DFT results

crystal & space group & case & theory & remark & result \\
\hline
Sc2OsPd & P4/mmm & on the lattice of Sc2OsNi & OFR2 & doubtful & average band velocity magnitude at E$_F$ 5.651 10⁵ m/s \\
Ga1 La2 Pd2 & P4/mbm, #127 & - & r2SCAN meta-GGA & - & worst-axis ρ$_{0λ}$ 18.4 ×10⁻¹⁶ Ω m² \\
D019 WCo3 & P63/mmc & dilute Fe solute & r2SCAN meta-GGA & it replaces Co & solution energy at the solubility limit 0.80 eV; ΔV 1.6 Å³ per solute atom; solute magnetic moment 2.4 μ_B \\
Ag1 F4 Sr1 & I4/mcm, #140 & - & r2SCAN meta-GGA & - & energy above the hull (EAH) 0.0 meV per atom; cohesive energy E$_c$ 4.16 eV per atom; mass per unit volume 4.89 g/cm^3 \\
inverse spinel Mg$_2$SnO$_4$ & Imma, #74 & - & r2SCAN meta-GGA & - & r2SCAN band gap without spin-orbit coupling 3.46 eV \\
Al1 Au1 Ce1 & Pnma, #62 & - & r2SCAN meta-GGA & - & plasma energy ħω_p 2.54 eV; root-mean-square Fermi velocity 2.36 ×10⁵ m/s; electrical resistivity times electron MFP 20.4 ×10⁻¹⁶ Ω m²; plasma frequency along the direction where it is lowest 2.32 eV; maximum plasma frequency 2.86 eV; figure of merit ρλ along the optimal transport axis 15.9 ×10⁻¹⁶ Ω m² \\
Cl1 Cs2 Cu1 I5 Mn1 & Fmm2, #42 & spins up-up-down & HSEsol & - & calculated E$_{gap}$ 0.94 eV \\
O4 Te1 Zn1 & P2/c, #13 & +3.6% biaxial strain in the (010) plane & optB88-vdW & - & calculated E$_{gap}$ 0.82 eV \\
In4 Mg1 Sc5 & Pmmm, #47 & - & r2SCAN meta-GGA & - & d ln M/d ln V 0.87; bulk modulus (K) 67.1 GPa \\
LiBr·H2O & Cmcm & - & r2SCAN meta-GGA & - & O–H nearest-neighbor distance 0.98 Å; Li–O nearest-neighbor distance 2.02 Å; H–Br nearest-neighbor distance 2.39 Å \\
Bi3Au on amorphous Al2O3 & - & - & r2SCAN with HSE06 band edges & a learned potential made the glass; doubtful & hole barrier height 3.93 eV \\
Au4 Mg1 Zn2 & I4/mmm, #139 & - & r2SCAN meta-GGA & - & Au 5d electron count per atom (filled states) 9.8; occupied Au 5d band center relative to the Fermi level -4.82 eV; Zn 3d electron count per atom (filled states) 10; occupied Zn 3d band center relative to the Fermi level -7.75 eV \\